DFT results

orthorhombic PbBrCl (Pnma, orthorhombic), electron transport | r²SCAN + SOC | maximum S²σ/τ at 300 K 12 ×10¹⁰ W/(m K² s) | maximum S²σ/τ at 600 K 25 ×10¹⁰ W/(m K² s) | maximum S²σ/τ at 900 K 34 ×10¹⁰ W/(m K² s)
triclinic BaGa2GeSe6 (P1, triclinic), hole carriers | HSE06 + SOC | maximum S²σ/τ at 300 K 14 ×10¹⁰ W/(m K² s) | maximum S²σ/τ at 600 K 26 ×10¹⁰ W/(m K² s) | maximum S²σ/τ at 900 K 34 ×10¹⁰ W/(m K² s)
matlockite-type SrBrF, hole carriers | r²SCAN + SOC | maximum S²σ/τ at 300 K 8.1 ×10¹⁰ W/(m K² s) | maximum S²σ/τ at 600 K 19 ×10¹⁰ W/(m K² s) | maximum S²σ/τ at 900 K 25 ×10¹⁰ W/(m K² s)
monoclinic Ba2SnOF6 (Cc, monoclinic), hole carriers | HSE06 + SOC (remark: The holes are so heavy that they may hop rather than move in bands, which the calculation assumes) | maximum S²σ/τ at 300 K 6.6 ×10¹⁰ W/(m K² s) | maximum S²σ/τ at 600 K 6.6 ×10¹⁰ W/(m K² s) | maximum S²σ/τ at 900 K 5.9 ×10¹⁰ W/(m K² s)
tetragonal AgCd2GaTe4 (I-42m, tetragonal), hole carriers | r²SCAN + SOC (remark: The undoped crystal's own electrons and holes change the coefficient by 10 μV/K or more up to 10¹⁸ per cm³ at 900 K, and the second set's often at heavier doping and lower temperature too. Those values hang on the gap, and on giving electrons and holes the same relaxation time. r2SCAN usually makes a gap too narrow. HSE06 gives these bands a gap of 1.18 eV) | maximum S²σ/τ at 300 K 5.6 ×10¹⁰ W/(m K² s) | maximum S²σ/τ at 600 K 17 ×10¹⁰ W/(m K² s) | maximum S²σ/τ at 900 K 30 ×10¹⁰ W/(m K² s)
Be2GeSiN4 (I-4), electrons | r²SCAN + SOC | maximum S²σ/τ at 300 K 6.7 ×10¹⁰ W/(m K² s) | maximum S²σ/τ at 600 K 22 ×10¹⁰ W/(m K² s) | maximum S²σ/τ at 900 K 41 ×10¹⁰ W/(m K² s)
3R-WSe2 (R3m), electrons | r²SCAN + SOC (remark: The undoped crystal's own electrons and holes change the coefficient by 10 μV/K or more up to 10¹⁸ per cm³ at 900 K, and the second set's often at heavier doping and lower temperature too. Those values hang on the gap, and on giving electrons and holes the same relaxation time. r2SCAN usually makes a gap too narrow. HSE06 gives these bands a gap of 1.36 eV) | maximum S²σ/τ at 300 K 20 ×10¹⁰ W/(m K² s) | maximum S²σ/τ at 600 K 59 ×10¹⁰ W/(m K² s) | maximum S²σ/τ at 900 K 97 ×10¹⁰ W/(m K² s)
chalcopyrite LiInSe2 (I-42d), holes | HSE06 + SOC | maximum S²σ/τ at 300 K 8.3 ×10¹⁰ W/(m K² s) | maximum S²σ/τ at 600 K 25 ×10¹⁰ W/(m K² s) | maximum S²σ/τ at 900 K 44 ×10¹⁰ W/(m K² s)
rhombohedral Ag2TiTeO6 (R3, rhombohedral), electron transport | r²SCAN + SOC | maximum S²σ/τ at 300 K 4.1 ×10¹⁰ W/(m K² s) | maximum S²σ/τ at 600 K 12 ×10¹⁰ W/(m K² s) | maximum S²σ/τ at 900 K 21 ×10¹⁰ W/(m K² s)
trigonal BaCa2MgSi2O8 (P-3m1, trigonal), electron transport | HSE06 + SOC | maximum PF/τ at 600 K with a Seebeck coefficient of at least 100 μV/K in magnitude 8.3 ×10¹⁰ W/(m K² s)
tetragonal Ba8ZrTi7O24 (I4mm, tetragonal), electron transport | HSE06 + SOC | maximum S²σ/τ at 300 K 7.0 ×10¹⁰ W/(m K² s) | maximum S²σ/τ at 600 K 14 ×10¹⁰ W/(m K² s) | maximum S²σ/τ at 900 K 21 ×10¹⁰ W/(m K² s)
monoclinic Y2WO6, electron transport | r²SCAN + SOC (remark: The electrons are so heavy that they may hop rather than move in bands, which the calculation assumes) | maximum S²σ/τ at 300 K 8.3 ×10¹⁰ W/(m K² s)